Crystal & System & Functional & Remark & Result \\
\hline
corundum Al$_2$O$_3$ & $\mathrm{Pd_{i}}$ diffusion, charge state 0 & DFT (r2SCAN) & this method missed its lab check & migration barrier (within the (0 0 1) plane) 1.61 eV \\
AlAs & Au migration by the interstitial mechanism, zinc-blende, charge -1 & RPA+ on HSE06's orbitals & - & migration barrier (in all three dimensions) 0.75 eV \\